Computed values

ScPtAlSi (scandium platinum aluminum silicide) (space group C2/m) / DFT-r2SCAN / bulk modulus 144 GPa
Sr2GaSn intermetallic (space group P2_1/m) / DFT-r2SCAN / bulk modulus 35 GPa
SrFeAgP (strontium iron silver phosphide) (space group P4/nmm) / DFT-r2SCAN / bulk modulus 58 GPa
V3NiAl (space group P21/m) / DFT-r2SCAN / bulk modulus 161 GPa
LiBaP (lithium barium phosphide) (space group P-6m2) / r²SCAN+rVV10 / bulk modulus 42 GPa
Pt3Tl intermetallic (space group Pm-3m) / DFT-HSE06 / bulk modulus 205 GPa
LaCoP (space group I41md) / DFT-PBEsol / bulk modulus 124 GPa
RuIr3Sn8 intermetallic (space group Pm-3m) / DFT-r2SCAN / bulk modulus 127 GPa
Pd5ZnP (palladium zinc phosphide) (space group P4/mmm) / DFT-r2SCAN / bulk modulus 175 GPa
VCoPdPt (space group I-4m2) / DFT-r2SCAN / bulk modulus 193 GPa
BaSrMnS3 (barium strontium manganese sulfide) (space group Pnma) / r²SCAN+rVV10 / bulk modulus 48 GPa
GaAl2Te3 (space group C2/m) / r²SCAN+rVV10 / bulk modulus 22 GPa
Ba3Ti2VO8 (space group P-3m1) / r²SCAN+U / bulk modulus 91 GPa
LaNiZnAl intermetallic (space group R3m) / DFT-r2SCAN / bulk modulus 76 GPa
Mg7Sn intermetallic (space group P-6m2) / DFT-r2SCAN / bulk modulus 43 GPa
GdLuTi4Ir4 intermetallic (space group P4/nmm), superlattice, 2/2 stacking / MACE-MPA-0 (machine-learned potential) / bulk modulus 134 GPa
Sr5Bi2OS (space group P4/mmm) / r²SCAN+rVV10 / bulk modulus 44 GPa
MgB2O4 (space group C2/c) / DFT-r2SCAN / bulk modulus 166 GPa
Sc3Hf2NbN6 (scandium hafnium niobium nitride) (space group C2/m) / DFT-r2SCAN / bulk modulus 251 GPa
La2YMg3Ir2Pt (space group Amm2) / DFT-r2SCAN / bulk modulus 86 GPa
Co5Pt (space group Cmmm) / DFT-r2SCAN / bulk modulus 209 GPa
PtTe5 (platinum telluride) (space group P2/m) / r²SCAN+rVV10 / bulk modulus 42 GPa
HgZnSi2As4 (space group I-4) / r²SCAN+rVV10 / bulk modulus 75 GPa
Zr6Zn23As (zirconium zinc arsenide) (space group Fm-3m) / DFT-r2SCAN / bulk modulus 115 GPa
CaY2Ge2 (calcium yttrium germanide) (space group P4/mbm) / DFT-r2SCAN / bulk modulus 67 GPa
CaCuP3 (calcium copper phosphide) (space group P2_12_12_1) / DFT-r2SCAN / bulk modulus 75 GPa
Sc3PbS (scandium lead sulfide) (space group Cmcm) / DFT-r2SCAN / bulk modulus 81 GPa
Hf2Co2Ir2InGa (space group P-4m2) / DFT-r2SCAN / bulk modulus 190 GPa
FeAl2 intermetallic (space group Pnma) / DFT-r2SCAN / bulk modulus 114 GPa
La4P3F (space group Cmmm) / r²SCAN+rVV10 / bulk modulus 71 GPa
NiPt2Cu intermetallic (space group Pmmm) / SevenNet-0 (machine-learned potential) / bulk modulus 199 GPa
chalcopyrite CuBSe2 (space group I-42d) / DFT-r2SCAN / bulk modulus 98 GPa